tetragonal CoCaSb2 (P4/nmm) was studied in r²SCAN (remark: another spin order may be lower), where its net magnetic moment equals 1.00 μB per formula unit. Within r²SCAN+U, monoclinic Mn6O11F (Cm) is found to have a net magnetic moment of 7.00 μB per formula unit. trigonal MnNi7O16 (P-3m1) was studied in r²SCAN+U+rVV10, where its net magnetic moment equals 0.00 μB per formula unit. tetragonal Fe2V (I4/mmm) was studied in r²SCAN, where its net magnetic moment equals 3.39 μB per formula unit.